Calculated properties

Nd (0001)/Bi₂GeTe₄ (0001)
functional: r²SCAN+rVV10
remark: this method failed a lab check: work of separation
work of interfacial separation: 1.75 J m⁻²